Simulation summary

Q: What does r2SCAN+rVV10 give for C6H14Mo2N2O8S4Zn [P2_1]?
A: The n(S 3p) per atom summed over filled states is 4.5 and the band center ε_3p − E_VBM of occupied S states is -1.90 eV.

Q: What does r2SCAN+U give for RbCo(SeO4)2 [P-1]?
A: The dNN(Se–O) is 1.62 Å, the dNN(Co–O) is 1.96 Å and the dNN(Rb–O) is 3.02 Å.

Q: What does r²SCAN give for Sc6As2Te3S [C2/m]?
A: The volume is 22.4 Å³/atom.

Task: estimate the r²SCAN result for Sb2O5 [Cmcm].
Answer: dNN(Sb–O) 1.93 Å

Q: What does r2SCAN+U give for Ni2FeGeO6 [P1]?
A: The distance to the convex hull is 69 meV per atom and the crystallographic density Dx is 5.90 g cm⁻³.

Task: estimate the r²SCAN result for Gd2MoO6 [I4_1/acd] (temp. 300 K).
Answer: a-axis lattice thermal conductivity 3.2 W/m·K, lattice thermal conductivity κl in the b direction 3.2 W/m·K and c-axis phonon thermal conductivity kph 2.0 W/m·K

Q: What does r2SCAN+D3(BJ)-ATM give for TiGeO4 [I-4m2]?
A: The static dielectric constant is 16.2.

Task: estimate the r²SCAN result for La6Pt3C [P21/c].
Answer: bare plasma frequency ωpl 1.64 eV, r.m.s. Fermi speed 1.84 ×10⁵ m/s, ρλ 36.7 ×10⁻¹⁶ Ω m², minimum plasma energy ħω_p 1.32 eV, largest intraband plasma frequency 1.80 eV and best-axis ρλ 31.8 ×10⁻¹⁶ Ω m²